Calculated properties

Calculations on monoclinic BBrClI (P2_1/m) (+1% biaxial strain in the (010) plane) with HSE06+D3 yield a longest distance from Cl to its first shell of neighbours of 1.728 Å.